Computed values

At the HSE level, CuCsPTe2Se in P2_1/c shows a calculated bandgap of 1.80 eV. At the LDA level, AlSb in P6_3/mmc (-2% biaxial strain in the (0001) plane) shows a density of states N(E) averaged over approximately E_F ± 0.2 eV of 0.406 states/eV per atom, an average band velocity magnitude at E_F of 7.707 10⁵ m/s and a half-trace of the in-plane stress tensor (compression negative) of -1.729 GPa. According to HSE, a (001) slab of TaCuO3 in C2/m (terminated by a half-occupied layer of Cu over O, from the bulk band edges) has a surface EA of 3.29 eV. According to r²SCAN, Ru3V2Ta in P4/mmm has an avg. Im ε_inter for λ from 800 to 2500 nm of 45.